At the GGA-PBEsol level, Cd₂HgS₃SeZn [Pm] shows a polycrystalline longitudinal sound velocity of 3.894 km/s, a polycrystalline transverse sound velocity of 1.832 km/s and a Debye temperature derived from elastic moduli of 212.3 K. According to GGA-PBEsol, TaNbCo4B4 [Cmmm] has a polycrystalline longitudinal sound velocity of 7.637 km/s, a polycrystalline transverse sound velocity of 4.450 km/s and a Debye temperature derived from elastic moduli of 695.8 K. At the MACE-MPA-0 (machine-learned potential) level, WMnMoAl intermetallic [F4̄3m] shows a polycrystalline longitudinal sound velocity of 5.294 km/s, a polycrystalline transverse sound velocity of 2.742 km/s and a Debye temperature derived from elastic moduli of 375.6 K. At the GGA-PBEsol level, Ti₃Ni₂PdGe₃ (titanium nickel palladium germanide) [Amm2] shows a polycrystalline longitudinal sound velocity of 6.061 km/s, a polycrystalline transverse sound velocity of 3.265 km/s and a Debye temperature derived from elastic moduli of 449.5 K. According to r²SCAN, HfFeZn₂Ag₂ intermetallic [P4̄m2] (periodic 2/2 multilayer) has a polycrystalline longitudinal sound velocity of 4.282 km/s, a polycrystalline transverse sound velocity of 2.268 km/s and a Debye temperature derived from elastic moduli of 297.8 K. At the GGA-PBEsol level, LiPt₃ intermetallic [Pm3̄m] (at the lattice parameters of ErPt₃) shows a polycrystalline longitudinal sound velocity of 3.062 km/s, a polycrystalline transverse sound velocity of 1.803 km/s and a Debye temperature derived from elastic moduli of 233.4 K. According to PET-OMat-S (machine-learned potential), antiperovskite AlCLu₃ has a polycrystalline longitudinal sound velocity of 4.591 km/s, a polycrystalline transverse sound velocity of 2.901 km/s and a Debye temperature derived from elastic moduli of 342.7 K. According to SevenNet-0 (machine-learned potential), Ti₆Ga₂O (titanium gallium oxide) [Fm3̄m] has a polycrystalline longitudinal sound velocity of 5.793 km/s, a polycrystalline transverse sound velocity of 2.405 km/s and a Debye temperature derived from elastic moduli of 328.1 K. According to GGA-PBEsol, AgIn₂LiS₂Se₂ [C2] has a polycrystalline longitudinal sound velocity of 3.683 km/s, a polycrystalline transverse sound velocity of 1.778 km/s and a Debye temperature derived from elastic moduli of 204.3 K. At the HSE06 level, Ta₃VPt₄ intermetallic [I4/mmm] shows a polycrystalline longitudinal sound velocity of 5.040 km/s, a polycrystalline transverse sound velocity of 2.834 km/s and a Debye temperature derived from elastic moduli of 376.4 K.